Calculated properties

monoclinic Sc6Sb2AsSe3 (space group C2/m, No. 12)
functional: r2SCAN
real part of the dielectric constant at a wavelength of 633 nm: 5.4
imaginary part of the dielectric constant at a wavelength of 633 nm: 8.3

CaLa2CoSn (space group P4/mmm)
functional: r2SCAN
real part of the dielectric constant at a wavelength of 633 nm: -0.15
imaginary part of the dielectric constant at a wavelength of 633 nm: 14

trigonal Mo2SeS3 (space group P3m1, No. 156)
functional: r2SCAN and r2SCAN+rVV10
remark: signs depend on the cell's orientation
r33 (ionic): -0.21 pm/V
r51 (ionic): -0.02 pm/V
r22 (ionic): 0.00 pm/V
r13 (ionic): -0.03 pm/V

orthorhombic BiSbIn2O6 (space group Pmn2_1, No. 31), [001] axis strained uniaxially by +1%
functional: PBEsol
lowest optical phonon frequency at Γ (imaginary shown as negative): 63.78 cm⁻¹
average high-frequency dielectric constant: 6.375
orientationally averaged refractive index in the long-wavelength limit: 2.525

Na2Sc2ThTe6 (space group C2/m)
functional: r2SCAN+rVV10
band center ε_5s − E_VBM of occupied Te states: -10.30 eV
tellurium 5p occupation number per atom: 4.7
band center ε_5p − E_VBM of occupied Te states: -1.88 eV

rhombohedral Al2SbBi (space group R-3m, No. 166)
functional: PET-OMat-S (machine-learned potential)
bulk elastic modulus: 56 GPa

tetragonal GaIn5S8 (space group I-4, No. 82), under an applied pressure of 4 GPa
functional: r2SCAN+SOC
average volume per atom: 21 A^3/atom

tetragonal Ga2MgS4 (space group P-42m, No. 111)
functional: PBEsol+D3
lowest optical phonon frequency at Γ (imaginary shown as negative): 100.4 cm⁻¹